Calculated properties

Compound & Space group & Functional & Remark & Result \\
\hline
BaHgF4 & C2/m & r²SCAN & - & unit cell volume 207.4 Å³; number of atoms in the cell 12; volume per atom 17.28 Å³ \\
wurtzite MgTe & P6$_3$mc, #186 & PBEsol & - & unit cell volume (4 atoms) 133.6 Å³ \\
orthorhombic HoAu$_3$ & Pmmn, #59 & r2SCAN+rVV10 & - & unit cell volume 153.0 Å³; number of formula units Z 2 \\
rhombohedral Fe$_6$SnSi & R$\bar{3}$m, #166 & LAK & doubtful & unit cell volume (hexagonal axes) 323.4 Å³; number of atoms in the cell 24 \\
rhombohedral ScTi$_2$B$_6$ & R$\bar{3}$m, #166 & PBEsol & - & unit cell volume (hexagonal axes) 238.5 Å³; number of atoms in the cell 27 \\
ZnSe2 & P-421m & r2SCAN+rVV10 & - & unit cell volume 144.4 Å³; number of atoms in the cell 6 \\
rhombohedral MoAg & R$\bar{3}$m, #166 & N12 & - & unit cell volume (hexagonal axes) 96.76 Å³; number of formula units Z 3 \\
C28H34Cl4Cu2N4O2 & P1 & r2SCAN+rVV10 & - & unit cell volume (74 atoms) 708.2 Å³; volume per atom 9.570 Å³ \\
LaScIn2N4 & Cmmm & r²SCAN & - & unit cell volume (16 atoms) 220.5 Å³ \\
orthorhombic CdMnO$_3$ & Pnma, #62 & r²SCAN & - & unit cell volume (20 atoms) 203.8 Å³ \\
NbNi6Al & P-6m2 & r²SCAN & - & unit cell volume 92.00 Å³; number of formula units Z 1 \\
MnTl12 & Im-3 & r²SCAN & - & unit cell volume (26 atoms) 755.4 Å³ \\